r2SCAN+rVV10 run on C11H13NO3 (P-1) finished: formation energy relative to the convex hull = 130 meV atom⁻¹, E_coh per atom = 4.90 eV/atom, mass density = 1.43 g cm⁻³
r²SCAN run on Ag7Te2S2 (C2/m) finished: S 3p orbital occupancy per atom = 4.9, centroid of the occupied S 3p PDOS (EF = 0) = -3.15 eV
r2SCAN+rVV10 run on Y6WO12(10-11) [R-3] covered by arsenic telluride (100) [C2/m] finished: separation work = 0.40 J m⁻², minimum atom–atom distance between film and substrate = 2.66 angstrom, interface dipole Δ = 0.07 eV
r²SCAN run on CaRhIrAs2 (I-4m2) finished: average interband ε₂ between 800 and 2500 nm = 26
HSE06+SOC run on Y2GeNbN5 (Cmc21), CB electrons finished: thermoelectric power (TEP) at 900 K with doping of 1e+18 per cubic centimetre = -566 μV K⁻¹, thermoelectric power (TEP) at 900 K with doping of 1e+19 per cubic centimetre = -376 μV K⁻¹, thermoelectric power (TEP) at 900 K with doping of 1e+20 per cubic centimetre = -191 μV K⁻¹, thermoelectric power (TEP) at 900 K with doping of 1e+21 per cubic centimetre = -53 μV K⁻¹
PET-OMAD-S (machine-learned potential) run on D1a TiCu4 (remark: without LO-TO splitting) finished: highest phonon wavenumber at q = 0 (without LO–TO splitting) = 260 cm⁻¹
r²SCAN run on Mg2Rh5GeB2 (P4/mbm) finished: bulk modulus B0 = 208 GPa
r²SCAN run on Sr2NiRhIn4 (Amm2) finished: PDOS(EF) of strontium 4d orbitals per eV per atom of Sr = 0.33, PDOS(EF) of nickel 3d orbitals per eV per atom of Ni = 0.44, PDOS(EF) of rhodium 4d orbitals per eV per atom of Rh = 0.53, PDOS(EF) of indium 5s orbitals per eV per atom of In = 0.049, PDOS(EF) of indium 5p orbitals per eV per atom of In = 0.42
PBEsol on HSE06 bands+SOC run on α-beryllia, +1.2% strain applied along the [1-100] axis finished: μn (directional avg., T = 300 K) = 456.7 cm² V⁻¹ s⁻¹, μe along the stress axis at room temperature = 462.3 cm² V⁻¹ s⁻¹, average μe perpendicular to the stress direction at room temperature = 453.9 cm² V⁻¹ s⁻¹
r²SCAN run on PdAuZnIn (F-43m) finished: g(EF) = 0.27 per eV per atom
r2SCAN with HSE06 band edges run on Cu2MgTiS4 (I-42m), F on S's site (remark: further charges may be stable) finished: zero-phonon line (ZPL) for hole capture at q = 0 = 1.57 eV, lattice relaxation energy for hole capture by the 0 charge state = 0.19 eV, average phonon energy for hole capture in charge state 0 = 43 meV, lower limit of the Huang-Rhys parameter for hole capture at q = 0 = 4.4, classical barrier ΔEb for non-radiative hole capture in the 0 charge state = 2.58 eV, emission maximum assuming radiative hole capture by a center of charge 0 = 1.39 eV
PBE0 run on Sr2AsBr (R-3m), +1.2% biaxial strain in the (0001) plane finished: calculated band gap Eg = 2.7 eV
r²SCAN run on LiCa2AgCl6 (R3), +2% biaxial strain in the (0001) plane finished: me* = 0.53 m₀
the Boltzmann equation for a metal (on r2SCAN's electron-phonon coupling, with PBEsol's spin-orbit correction) run on ordered Ba0.5Ca0.5Au2 (P6/mmm) finished: electron MFP at room temperature (r²SCAN, incl. SOC correction if any) = 9.3 nm, ρph(300 K) = 22.63 micro-ohm cm, ρ(300 K) for 8 nm × 8 nm wire (r2SCAN, SOC-corrected where applicable) = 30.1 micro-ohm cm, Drude momentum relaxation time of electrons at room temperature in r2SCAN, with any spin-orbit coupling correction included = 11.0 fs, ρ_max/ρ_min over directions (r2SCAN, SOC-corrected where applicable) = 4.34, phonon-limited resistivity at room temperature along the most conductive direction (r2SCAN, with any spin-orbit correction) = 16.82 micro-ohm cm
r²SCAN run on TaAs (I41md) finished: mean atomic volume = 17 A^3/atom
r²SCAN run on Na3HoSc2Se6 (C2/m) (remark: 4f levels left out) finished: formation energy relative to the convex hull = 5 meV atom⁻¹, mass density = 4.65 g cm⁻³